Compound; Space group; Theory; Linear dichroism in C K-edge XAS [Mb]; Energy of the first C K-edge peak below the conduction band minimum (BSE) [eV]
Bi₂O₂(C₄O₄); C2/m; BSE on r²SCAN; 17.00; 3.6